CrAu₃ in #221 was studied in r2SCAN (remark: metallic, and in good metals electrons carry most of the heat), where its ratio of bulk to shear moduli (K/G) equals 5.17, its longitudinal speed of sound equals 3.34 km s⁻¹, its sound velocity vT (shear mode) equals 1.31 km s⁻¹, its average sound speed v_avg equals 1.48 km s⁻¹, its Debye temperature equals 171 K and its κ_min equals 0.50 W m⁻¹ K⁻¹.
Within r2SCAN, Ca₂GaSi in #11 (remark: metallic, and in good metals electrons carry most of the heat) is found to have a ratio of bulk to shear moduli (K/G) of 1.31, a longitudinal speed of sound of 5.78 km s⁻¹, a sound velocity vT (shear mode) of 3.56 km s⁻¹, an average sound speed v_avg of 3.93 km s⁻¹, a Debye temperature of 400 K and a κ_min of 0.84 W m⁻¹ K⁻¹.
Mg₄Cu₂Ga₅ in #10 was studied in r2SCAN (remark: metallic, and in good metals electrons carry most of the heat), where its ratio of bulk to shear moduli (K/G) equals 2.13, its longitudinal speed of sound equals 4.58 km s⁻¹, its sound velocity vT (shear mode) equals 2.46 km s⁻¹, its average sound speed v_avg equals 2.75 km s⁻¹, its Debye temperature equals 319 K and its κ_min equals 0.80 W m⁻¹ K⁻¹.
YPtGa₃ in #107 was studied in r2SCAN (remark: metallic, and in good metals electrons carry most of the heat), where its ratio of bulk to shear moduli (K/G) equals 3.14, its longitudinal speed of sound equals 4.14 km s⁻¹, its sound velocity vT (shear mode) equals 1.96 km s⁻¹, its average sound speed v_avg equals 2.20 km s⁻¹, its Debye temperature equals 247 K and its κ_min equals 0.63 W m⁻¹ K⁻¹.
Within r2SCAN, GaZrF₅ in #14 is found to have a ratio of bulk to shear moduli (K/G) of 1.83, a longitudinal speed of sound of 4.20 km s⁻¹, a sound velocity vT (shear mode) of 2.36 km s⁻¹, an average sound speed v_avg of 2.63 km s⁻¹, a Debye temperature of 322 K and a κ_min of 0.84 W m⁻¹ K⁻¹.
yttrium(III) selenide in #15 was studied in r2SCAN+rVV10, where its ratio of bulk to shear moduli (K/G) equals 1.64, its longitudinal speed of sound equals 4.32 km s⁻¹, its sound velocity vT (shear mode) equals 2.50 km s⁻¹, its average sound speed v_avg equals 2.78 km s⁻¹, its Debye temperature equals 271 K and its κ_min equals 0.56 W m⁻¹ K⁻¹.
Within r2SCAN+rVV10, C₇H₈N₂O₃S in #2 is found to have a ratio of bulk to shear moduli (K/G) of 1.91, a longitudinal speed of sound of 4.22 km s⁻¹, a sound velocity vT (shear mode) of 2.34 km s⁻¹, an average sound speed v_avg of 2.61 km s⁻¹, a Debye temperature of 369 K and a κ_min of 1.1 W m⁻¹ K⁻¹.
Mg₆IrBi₂ in #189 was studied in r2SCAN (remark: metallic, and in good metals electrons carry most of the heat), where its ratio of bulk to shear moduli (K/G) equals 5.40, its longitudinal speed of sound equals 3.18 km s⁻¹, its sound velocity vT (shear mode) equals 1.22 km s⁻¹, its average sound speed v_avg equals 1.39 km s⁻¹, its Debye temperature equals 146 K and its κ_min equals 0.39 W m⁻¹ K⁻¹.
filled skutterudite PrOs₄Sb₁₂ was studied in r2SCAN (remark: metallic, and in good metals electrons carry most of the heat), where its ratio of bulk to shear moduli (K/G) equals 1.81, its longitudinal speed of sound equals 4.48 km s⁻¹, its sound velocity vT (shear mode) equals 2.53 km s⁻¹, its average sound speed v_avg equals 2.81 km s⁻¹, its Debye temperature equals 289 K and its κ_min equals 0.63 W m⁻¹ K⁻¹.
Hf₃ZrRu₄ in #47 was studied in r2SCAN (remark: metallic, and in good metals electrons carry most of the heat), where its ratio of bulk to shear moduli (K/G) equals 1.98, its longitudinal speed of sound equals 5.21 km s⁻¹, its sound velocity vT (shear mode) equals 2.86 km s⁻¹, its average sound speed v_avg equals 3.19 km s⁻¹, its Debye temperature equals 369 K and its κ_min equals 0.92 W m⁻¹ K⁻¹.
Within r2SCAN+rVV10, AgCuHgSnSe₄ in #82 is found to have a ratio of bulk to shear moduli (K/G) of 3.77, a longitudinal speed of sound of 3.47 km s⁻¹, a sound velocity vT (shear mode) of 1.54 km s⁻¹, an average sound speed v_avg of 1.74 km s⁻¹, a Debye temperature of 175 K and a κ_min of 0.42 W m⁻¹ K⁻¹.
Within r2SCAN+rVV10, CaAs in #194 (remark: metallic, and in good metals electrons carry most of the heat) is found to have a ratio of bulk to shear moduli (K/G) of 1.55, a longitudinal speed of sound of 5.20 km s⁻¹, a sound velocity vT (shear mode) of 3.06 km s⁻¹, an average sound speed v_avg of 3.39 km s⁻¹, a Debye temperature of 342 K and a κ_min of 0.72 W m⁻¹ K⁻¹.
Sr₃Mg₃Zn₈ in #71 was studied in r2SCAN (remark: metallic, and in good metals electrons carry most of the heat), where its ratio of bulk to shear moduli (K/G) equals 1.81, its longitudinal speed of sound equals 4.11 km s⁻¹, its sound velocity vT (shear mode) equals 2.32 km s⁻¹, its average sound speed v_avg equals 2.58 km s⁻¹, its Debye temperature equals 275 K and its κ_min equals 0.62 W m⁻¹ K⁻¹.
Within r2SCAN, LaY₂MgAu₄ in #166 (remark: metallic, and in good metals electrons carry most of the heat) is found to have a ratio of bulk to shear moduli (K/G) of 3.47, a longitudinal speed of sound of 3.10 km s⁻¹, a sound velocity vT (shear mode) of 1.41 km s⁻¹, an average sound speed v_avg of 1.59 km s⁻¹, a Debye temperature of 166 K and a κ_min of 0.41 W m⁻¹ K⁻¹.
Within r2SCAN, Au₄InSn₅ in #71 (remark: metallic, and in good metals electrons carry most of the heat) is found to have a ratio of bulk to shear moduli (K/G) of 4.31, a longitudinal speed of sound of 2.98 km s⁻¹, a sound velocity vT (shear mode) of 1.25 km s⁻¹, an average sound speed v_avg of 1.42 km s⁻¹, a Debye temperature of 143 K and a κ_min of 0.35 W m⁻¹ K⁻¹.
Y6GeTe3S2 in C2/m was studied in r2SCAN+rVV10 (remark: metallic, and in good metals electrons carry most of the heat), where its ratio of bulk to shear moduli (K/G) equals 1.61, its longitudinal speed of sound equals 4.94 km s⁻¹, its sound velocity vT (shear mode) equals 2.88 km s⁻¹, its average sound speed v_avg equals 3.20 km s⁻¹, its Debye temperature equals 323 K and its κ_min equals 0.69 W m⁻¹ K⁻¹.
C₁₁H₁₄ClN₃O₂S in #2 was studied in r2SCAN+rVV10, where its ratio of bulk to shear moduli (K/G) equals 2.29, its longitudinal speed of sound equals 3.67 km s⁻¹, its sound velocity vT (shear mode) equals 1.93 km s⁻¹, its average sound speed v_avg equals 2.15 km s⁻¹, its Debye temperature equals 301 K and its κ_min equals 0.92 W m⁻¹ K⁻¹.
VWB₂ in #38 was studied in r2SCAN (remark: metallic, and in good metals electrons carry most of the heat), where its ratio of bulk to shear moduli (K/G) equals 1.40, its longitudinal speed of sound equals 7.61 km s⁻¹, its sound velocity vT (shear mode) equals 4.60 km s⁻¹, its average sound speed v_avg equals 5.09 km s⁻¹, its Debye temperature equals 711 K and its κ_min equals 2.1 W m⁻¹ K⁻¹.
AgZn₃InS₅ in #1 was studied in r2SCAN, where its ratio of bulk to shear moduli (K/G) equals 2.71, its longitudinal speed of sound equals 4.82 km s⁻¹, its sound velocity vT (shear mode) equals 2.39 km s⁻¹, its average sound speed v_avg equals 2.69 km s⁻¹, its Debye temperature equals 288 K and its κ_min equals 0.69 W m⁻¹ K⁻¹.
Within r2SCAN, V₅Mn₆Si in #65 (remark: metallic, and in good metals electrons carry most of the heat) is found to have a ratio of bulk to shear moduli (K/G) of 1.23, a longitudinal speed of sound of 5.78 km s⁻¹, a sound velocity vT (shear mode) of 3.61 km s⁻¹, an average sound speed v_avg of 3.98 km s⁻¹, a Debye temperature of 501 K and a κ_min of 1.3 W m⁻¹ K⁻¹.
Within r2SCAN, Nb5Ga in Cmmm (remark: metallic, and in good metals electrons carry most of the heat) is found to have a ratio of bulk to shear moduli (K/G) of 3.16, a longitudinal speed of sound of 5.36 km s⁻¹, a sound velocity vT (shear mode) of 2.53 km s⁻¹, an average sound speed v_avg of 2.85 km s⁻¹, a Debye temperature of 326 K and a κ_min of 0.86 W m⁻¹ K⁻¹.
Within r2SCAN+rVV10, ZrTiS4 in P2/m is found to have a ratio of bulk to shear moduli (K/G) of 1.42, a longitudinal speed of sound of 4.68 km s⁻¹, a sound velocity vT (shear mode) of 2.82 km s⁻¹, an average sound speed v_avg of 3.12 km s⁻¹, a Debye temperature of 336 K and a κ_min of 0.75 W m⁻¹ K⁻¹.
V2CrB6 in P6/mmm was studied in r2SCAN (remark: metallic, and in good metals electrons carry most of the heat), where its ratio of bulk to shear moduli (K/G) equals 1.15, its longitudinal speed of sound equals 10.6 km s⁻¹, its sound velocity vT (shear mode) equals 6.76 km s⁻¹, its average sound speed v_avg equals 7.43 km s⁻¹, its Debye temperature equals 1117 K and its κ_min equals 3.4 W m⁻¹ K⁻¹.
Within r2SCAN, MgPdIn in #107 (remark: metallic, and in good metals electrons carry most of the heat) is found to have a ratio of bulk to shear moduli (K/G) of 2.39, a longitudinal speed of sound of 4.29 km s⁻¹, a sound velocity vT (shear mode) of 2.22 km s⁻¹, an average sound speed v_avg of 2.49 km s⁻¹, a Debye temperature of 283 K and a κ_min of 0.71 W m⁻¹ K⁻¹.